Calculated properties

At the DFT-PBE level, tetragonal Ga4Mn3Ni9 in P4/mmm, tetragonal shows a volume of the unit cell (16 atoms) of 192.9 Å³.

According to rev-vdW-DF2, cubic BLuRu3 in Pm-3m, cubic has a volume of the unit cell (5 atoms) of 71.55 Å³.

According to DFT-PBE, RuCo2PdSi8 in P4/mmm has a volume of the unit cell (12 atoms) of 170.3 Å³.

At the revPBE level, trigonal MoNTa in P3m1, trigonal shows a volume of the unit cell (3 atoms) of 39.41 Å³.

According to MACE-MPA-0 (machine-learned potential), Ti3Mo3Co7 in R3m has a volume of the unit cell (hexagonal axes, Z = 3) of 501.8 Å³.

According to PET-MAD-S 1.6 (machine-learned potential), monoclinic Cs2HPbSb in P2_1/m, monoclinic has a volume of the unit cell of 400.5 Å³, a number of formula units Z of 2 and a volume per atom of 40.05 Å³.

According to r²SCAN+SOC, orthorhombic HfNb8Ti in Cmmm, orthorhombic has a volume of the unit cell of 365.4 Å³ and a number of formula units Z of 2.

At the DFT-PBEsol level, monoclinic Pd2PtSn4 in C2/m, monoclinic shows a volume of the unit cell of 283.8 Å³ and a number of atoms in the cell of 14.